DFT results

Compound & Space group & System & measured & Theory & Remark & Result \\
\hline
PuGa & I4/mmm, No. 139 & - & - & DFT-PBEsol & - & cell volume per atom 20.2 Å³ per atom \\
D019 Fe3Ga & P6_3/mmc, No. 194 & 120° spin structure & Fe3Ga (Fm-3m): ordered moment = 2.18 μB (for Fe, 298 K, site D) & DFT-PBEsol & - & average DOS within approximately ±0.2 eV of the Fermi level 1.454 states/eV per atom; highest spin magnetic moment among all atomic sites 1.732 μB; energy referenced to the calculation started from parallel spins 212.2 meV per Fe atom \\
zincblende indium monophosphide & F-43m, No. 216 & Se at the P position next to a vacancy on the In sublattice & - & hybrid DFT (HSE06) & Se_P–v_In can rearrange into a lower defect; another spin is within 0.1 eV & spin magnetic moment in the 0 charge state 0 μB \\
Ca6Pd5Sn & Immm & - & - & DFT (r2SCAN) & - & N(EF) 0.41 per eV per atom \\
2H-vanadium(IV) selenide & - & - & - & r2SCAN+rVV10 & - & maximum local magnetic moment 1.05 μB; volume magnetization μ0M 0.00 T; min(E_non-FM) − EFM -2 meV per magnetic atom \\
AgPbAsS3 & P21/c & - & - & PET-MAD-S 1.6 (machine-learned potential) & - & enthalpy of formation -0.37 eV per atom \\
C12H22Cl2MgN10O6 & P-1, No. 2 & - & - & r2SCAN+rVV10 & - & splitting of the top two valence bands 0.29 eV \\
glassy Si0.4286N0.5714 & - & B at an interstitial site, site-averaged & - & hybrid DFT (HSE06) & this method missed its lab check in oxides; a learned potential made the glass; only 2 of 6 sites gave a value & +3 → +2 charge transition level above the valence band top, atoms fixed in the relaxed structure of charge state +3 3.05 eV; vertical charge transition level below the CBM, charge +3 to +2 1.24 eV \\
Zn4As2Se & P-4m2, No. 115 & - & - & r2SCAN+rVV10 & - & crystallographic density Dx 5.65 g/cm^3; energy relative to competing phases 11 meV/atom; E_coh 2.59 eV per atom \\
Er2SeS2 & Immm & - & - & r2SCAN+rVV10 & - & κph,a (300 K, r2SCAN BTE) 8.36 W/m·K; lattice contribution to the thermal conductivity along b at room temperature (Boltzmann transport, r2SCAN meta-GGA) 7.58 W/m·K; r2SCAN BTE lattice thermal conductivity along c at room temperature 4.59 W/m·K; Λ at κ_cum/κL = 0.5 (r2SCAN phonon BTE, 300 K) 78.0 nm; isotropic average of the lattice thermal conductivity tensor at room temperature without isotopic disorder (phonon Boltzmann equation, r2SCAN meta-GGA) 6.92 W/m·K; Γ_4ph/Γ_total of heat-carrying phonons at room temperature (r2SCAN, BTE) 13.3 % \\
CsBaAcCl6 & P-31c, No. 163 & - & - & r2SCAN+rVV10 & - & minimum actinium–chlorine bond distance d_min 2.89 angstrom; minimum barium–chlorine bond distance d_min 3.06 angstrom; minimum cesium–chlorine bond distance d_min 3.44 angstrom \\
CaAs2O6 (10-12) surface & P6_3/mcm, No. 193 & - & - & DFT (r2SCAN) & - & surface energy γ 1.02 J/m2 \\
amorphous TiO2 & - & Ba on Ti's site & - & hybrid DFT (HSE06) & this method missed its lab check; a learned potential made the glass & σ[ε_vert(-1→-2) − E_VBM] over sites 0.23 eV \\
Ba6IrO2 & C2/c, No. 15 & - & - & r2SCAN+rVV10 & - & calculated energy gap including spin-orbit interaction 0.00 eV \\
Tm8CoIn3 & P63mc & - & - & DFT (r2SCAN) & - & minimum thulium–cobalt bond distance d_min 2.66 angstrom; minimum thulium–indium bond distance d_min 3.02 angstrom \\
La8Ir3AsTe4 & R-3m, No. 166 & - & - & r2SCAN+rVV10 & - & ⟨q_Bader⟩(La) 1.55 e; ⟨q_Bader⟩(Ir) -1.88 e; ⟨q_Bader⟩(As) -1.69 e; ⟨q_Bader⟩(Te) -1.27 e \\
PdAs2 (111)/rhombohedral Al2O3 (0001) stack & - & - & - & r2SCAN+rVV10 with HSE06 band edges & this method failed a lab check: a barrier's change between two metals on one substrate & φBn 4.78 eV; φBp 3.42 eV \\
Mg2Ge2As3P & C2, No. 5 & - & - & DFT (r2SCAN) & - & m*_DOS (electrons) 0.21 m0; NC (300 K) 2.4e+18 cm⁻³; spacing of the two lowest CBs 0.05 eV; effective mass of holes 0.40 m0; hole DOS mass mdh 0.41 m0; effective DOS Nv (T = 300 K) 6.7e+18 cm⁻³ \\
Mg4Ir2InSi & P-6m2 & - & - & DFT (r2SCAN) & - & L* 76; CIELAB a* 6; CIELAB yellow-blue coordinate b* 7; C*ab 10 \\
Mg2Sn2As3P & C2, No. 5 & vacancy on the Mg sublattice, at the chemical potential limit most favorable to the defect & - & r2SCAN+rVV10 with HSE06 band edges & - & formation energy at the VBM for charge state +2 1.58 eV; formation energy at the VBM for charge state +1 1.83 eV; formation energy at the VBM for charge state 0 2.38 eV; formation energy at the VBM for charge state -1 3.19 eV; formation energy at the VBM for charge state -2 3.77 eV \\
Y3Cu4As4 & Immm, No. 71 & - & - & hybrid DFT (HSE06) & - & calculated bandgap energy 0.00 eV \\
W2B & I4/mcm & - & - & DFT (r2SCAN) & - & total DOS at the Fermi energy calculated with SOC 0.53 per eV per atom; cohesion energy calculated with SO coupling 7.39 eV per atom \\
LaRe2Si2 & Imma, No. 74 & - & - & DFT (r2SCAN) & - & unscreened plasma energy of the conduction electrons 2.50 eV; minimum principal-axis bare plasma energy ħω_p,min 1.29 eV; lowest plasmon excitation energy 16.53 eV; αs (opaque sample) 49 %; light transmittance τv of a 10 nm layer 19 %; spectral extent of optical hyperbolicity 0.00 eV \\
Cs3PmTm2Te6 & C2/m, No. 12 & - & - & r2SCAN+rVV10 & - & enthalpy of formation -1.65 eV per atom \\